1. orthorhombic TiOI (space group Pmmn, orthorhombic): r2SCAN+U+rVV10 Ti spin moment magnitude (with SOC) 0.70 Bohr magnetons, total spin moment M_spin with spin–orbit coupling (SOC) 1.00 μB per formula unit
2. rhombohedral Ca₄MnTa₃N₈ (space group R-3m, rhombohedral): r2SCAN Mn spin moment magnitude (with SOC) 3.93 Bohr magnetons, total spin moment M_spin with spin–orbit coupling (SOC) 4.54 μB per formula unit
3. orthorhombic PuAl₂Si₂ (space group Imma, orthorhombic): r2SCAN Pu spin moment magnitude (with SOC) 4.64 Bohr magnetons
4. rhombohedral K₄La₃UTe₈ (space group R-3m, rhombohedral): r2SCAN+rVV10 U spin moment magnitude (with SOC) 2.65 Bohr magnetons, total spin moment M_spin with spin–orbit coupling (SOC) 2.89 μB per formula unit
5. monoclinic CmCrPo₂O (space group C2/m, monoclinic): r2SCAN absolute local spin moment on curium including SOC 6.18 Bohr magnetons
6. trigonal K₃MnRe₂O₉ (space group P-3m1, trigonal): r2SCAN+U Mn spin moment magnitude (with SOC) 4.16 Bohr magnetons, Re spin moment magnitude (with SOC) 0.13 Bohr magnetons, total spin moment M_spin with spin–orbit coupling (SOC) 4.11 μB per formula unit
7. tetragonal Ti₂AgSn (space group P4/mmm, tetragonal): r2SCAN Ti spin moment magnitude (with SOC) 1.04 Bohr magnetons
8. PuRhH4 (space group Cmcm): r2SCAN Pu spin moment magnitude (with SOC) 4.34 Bohr magnetons, total spin moment M_spin with spin–orbit coupling (SOC) 5.32 μB per formula unit
9. Zr5CoSb3 (space group P63/mcm): r2SCAN Co spin moment magnitude (with SOC) 1.35 Bohr magnetons
10. trigonal CoMnWO₆ (space group P-31c, trigonal): r2SCAN+U Co spin moment magnitude (with SOC) 2.64 Bohr magnetons, Mn spin moment magnitude (with SOC) 2.56 Bohr magnetons
11. La2InSn (space group Imma): r2SCAN La spin moment magnitude (with SOC) 0.16 Bohr magnetons
12. triclinic VS₄I (space group P-1, triclinic): r2SCAN+rVV10 V spin moment magnitude (with SOC) 0.61 Bohr magnetons
13. monoclinic Sr₆IrIn₂ (space group P2₁/c, monoclinic): r2SCAN In spin moment magnitude (with SOC) 0.28 Bohr magnetons, total spin moment M_spin with spin–orbit coupling (SOC) 0.97 μB per formula unit
14. monoclinic Rb₃LiU₂Se₆ (space group C2/m, monoclinic): r2SCAN+rVV10 U spin moment magnitude (with SOC) 1.90 Bohr magnetons, total spin moment M_spin with spin–orbit coupling (SOC) 3.77 μB per formula unit
15. triclinic Li₂TlMnCl₆ (space group P-1, triclinic): r2SCAN+U+rVV10 Mn spin moment magnitude (with SOC) 3.81 Bohr magnetons, total spin moment M_spin with spin–orbit coupling (SOC) 4.00 μB per formula unit
16. NaCrPu2N4 (space group Cmcm): r2SCAN Cr spin moment magnitude (with SOC) 1.87 Bohr magnetons, Pu spin moment magnitude (with SOC) 3.69 Bohr magnetons, N spin moment magnitude (with SOC) 0.20 Bohr magnetons, total spin moment M_spin with spin–orbit coupling (SOC) 10.67 μB per formula unit
17. TlV2Cl6 (space group C2/m): r2SCAN+U+rVV10 V spin moment magnitude (with SOC) 2.16 Bohr magnetons, total spin moment M_spin with spin–orbit coupling (SOC) 5.00 μB per formula unit
18. tetragonal KGdTe₄ (space group P4/nbm, tetragonal): r2SCAN+rVV10 Gd spin moment magnitude (with SOC) 7.04 Bohr magnetons
19. tetragonal Sc₄TiSb₅ (space group I4/mmm, tetragonal): r2SCAN Ti spin moment magnitude (with SOC) 0.60 Bohr magnetons
20. monoclinic CrHfSe₄ (space group P2/m, monoclinic): r2SCAN+rVV10 Cr spin moment magnitude (with SOC) 2.74 Bohr magnetons, total spin moment M_spin with spin–orbit coupling (SOC) 2.40 μB per formula unit
21. CdPaCl6 (space group R-3): r2SCAN+rVV10 Pa spin moment magnitude (with SOC) 0.86 Bohr magnetons, total spin moment M_spin with spin–orbit coupling (SOC) 0.93 μB per formula unit
22. trigonal Zn₂MnTe₃ (space group P3m1, trigonal): r2SCAN+rVV10 Mn spin moment magnitude (with SOC) 4.31 Bohr magnetons
23. triclinic TlMoHCl₆ (space group P1, triclinic): r2SCAN+U+rVV10 Mo spin moment magnitude (with SOC) 1.41 Bohr magnetons
24. tetragonal WCoPt₂ (space group I4/mmm, tetragonal): r2SCAN Co spin moment magnitude (with SOC) 1.70 Bohr magnetons
25. monoclinic Ce₅Ta₂O₁₂ (space group C2/m, monoclinic): r2SCAN+U Ce spin moment magnitude (with SOC) 0.93 Bohr magnetons, Ta spin moment magnitude (with SOC) 0.16 Bohr magnetons
26. Bi2NiMnO6 (space group P21/c): r2SCAN+U Ni spin moment magnitude (with SOC) 1.66 Bohr magnetons, Mn spin moment magnitude (with SOC) 2.73 Bohr magnetons, total spin moment M_spin with spin–orbit coupling (SOC) 4.99 μB per formula unit
27. tetragonal Y₂MnIr₄Ga₃ (space group P-4m2, tetragonal): r2SCAN Mn spin moment magnitude (with SOC) 3.61 Bohr magnetons
28. monoclinic Ti₄Ta₂In (space group C2/m, monoclinic): r2SCAN Ti spin moment magnitude (with SOC) 0.98 Bohr magnetons, total spin moment M_spin with spin–orbit coupling (SOC) 4.89 μB per formula unit
29. rhombohedral Cs₂ThPu₃O₁₂ (space group R-3, rhombohedral): r2SCAN+U Pu spin moment magnitude (with SOC) 1.80 Bohr magnetons, total spin moment M_spin with spin–orbit coupling (SOC) 5.73 μB per formula unit
30. rhombohedral Sc₄CoIr₂ (space group R-3m, rhombohedral): r2SCAN Co spin moment magnitude (with SOC) 1.26 Bohr magnetons
31. monoclinic CoIr₆Pt (space group C2/m, monoclinic): r2SCAN Co spin moment magnitude (with SOC) 1.99 Bohr magnetons, total spin moment M_spin with spin–orbit coupling (SOC) 2.34 μB per formula unit
32. monoclinic LiTl₃Pa₂Te₆ (space group C2/m, monoclinic): r2SCAN+rVV10 Pa spin moment magnitude (with SOC) 0.98 Bohr magnetons